Calculated properties

formula; space group; method; result
C27H20OS2; P-1; HSE06+D3; unit cell volume (Z = 2) 1046 Å³
AuInSe2; I-42d; PET-MAD-S 1.6+D3(BJ) (machine-learned potential); unit cell volume (Z = 4) 431.3 Å³
RuCu3Al6; P3m1; PET-MAD-S 1.6 (machine-learned potential); "unit cell volume (Z = 1) 148.0 Å³; volume per atom 14.80 Å³"
Ga2PAs; P-3m1; PET-OMat-S (machine-learned potential); "unit cell volume 296.3 Å³; number of atoms in the cell 16"
ε-triiron nitride; -; DFT (PBEsol); "unit cell volume 77.40 Å³; number of formula units Z 2"
La2SI2; R-3m; r²SCAN+rVV10; "unit cell volume (hexagonal axes) 510.7 Å³; number of atoms in the cell 15"
GaAlP2; P3m1; r2SCAN meta-GGA; "unit cell volume 81.70 Å³; number of formula units Z 1"
SrAl2Ge2O8; P-3; r2SCAN meta-GGA; "unit cell volume 189.9 Å³; number of formula units Z 1"
Zr3PdSb7; Pnma; r2SCAN meta-GGA; "unit cell volume 1034 Å³; number of formula units Z 4; volume per atom 23.49 Å³"
SiGe; P6_3/mmc; DFT (PBE); "unit cell volume 73.33 Å³; number of formula units Z 2"
LaAgPb2; P4/nmm; optB88-vdW; "unit cell volume 232.2 Å³; number of formula units Z 2; volume per atom 29.02 Å³"
Sc2HgTl; Fm-3m; r2SCAN meta-GGA; "unit cell volume 354.6 Å³; number of atoms in the cell 16; volume per atom 22.16 Å³"